{"formula": "Ni4 Pt7", "sg": "#2", "xc": "r2SCAN", "average volume per atom [Å³ per atom]": 14}
{"formula": "La1 O4 Ta1", "sg": "#61", "xc": "r2SCANh", "magnetization M [μB per atom]": 0.0}